| crystal | space group | method | remark | top optical phonon [cm⁻¹] |
|---|---|---|---|---|
| NbRhAu | I4mm, tetragonal | DFT-PBEsol | without LO-TO splitting | 204 |